According to PW91, Cu2ZnGeTe4 (I-42m) has a volume of the unit cell of 446.3 Å³ and a number of formula units Z of 2. At the DFT-r2SCAN level, K3Sc2V3O12 (C2/c) shows a conventional cell volume (80 atoms) of 1148 Å³. According to MACE-MPA-0 (machine-learned potential), ilmenite-type LiNbO3 (R-3) has a unit cell volume (hexagonal axes) of 352.4 Å³, a number of atoms in the cell of 30 and a volume per atom of 11.75 Å³. At the DFT-r2SCAN level, Ba5Si8O21 (C2/c) shows a cell volume (Z = 4) of 2134 Å³. At the DFT-PBEsol level, the Mo-Ru-Ni compound Mo2RuNi (P4/mmm) shows a volume of the conventional unit cell of 54.01 Å³ and a number of atoms in the cell of 4. At the PET-OMat-S (machine-learned potential) level, PdNi2AgIn2 (Cmmm) shows a volume of the conventional unit cell (12 atoms) of 221.0 Å³ and a volume per atom of 18.41 Å³. According to PBE+rVV10L, Sr2HfTiO6 (strontium hafnium titanium oxide) (P4mm) has a unit cell volume (10 atoms) of 131.5 Å³. According to SevenNet-l3i5 (machine-learned potential), the La-Y-Cu compound LaY2Cu (P4mm) has a volume of the unit cell of 115.0 Å³, a number of atoms in the cell of 4 and a volume per atom of 28.75 Å³.